Simulation summary

Formula, Space group, Theory, Result
Rb2Hg7, P-3m1, DFT (r2SCAN), cell volume V (9 atoms) 282.4 Å³; volume per atom 31.38 Å³
Cs2ZnOs(CN)6, Fm-3m, r²SCAN+rVV10, cell volume V (Z = 4) 1181 Å³; volume per atom 18.46 Å³
InGaAl4N6, P3m1, DFT (r2SCAN), cell volume V (12 atoms) 136.5 Å³
RuVO4, Cmmm, DFT-PBEsol, cell volume V 118.7 Å³; number of atoms in the cell 12; volume per atom 9.890 Å³
BaCaNb2O6, Fm-3m, DFT (r2SCAN), cell volume V (40 atoms) 531.8 Å³
CrPt, P4/mmm, DFT-PBEsol, cell volume V (2 atoms) 26.38 Å³; volume per atom 13.19 Å³
HfZr3O8, C2/m, SevenNet-l3i5 (machine-learned potential), cell volume V 316.3 Å³; number of formula units Z 2
Mg2PtCu, Fm-3m, EAM (force field), cell volume V 280.4 Å³; number of formula units Z 4
SrAsNO2, P4/mmm, DFT-PBEsol, cell volume V (5 atoms) 57.33 Å³; volume per atom 11.47 Å³
Sr6N3Br2F, P-3m1, DFT (r2SCAN), cell volume V (Z = 1) 270.6 Å³; volume per atom 22.55 Å³
V, Im-3m, EAM (force field), cell volume V 27.82 Å³; number of atoms in the cell 2; volume per atom 13.91 Å³
MnGa2BiO8, Cmmm, DFT-PBEsol, cell volume V 255.2 Å³; number of atoms in the cell 24; volume per atom 10.63 Å³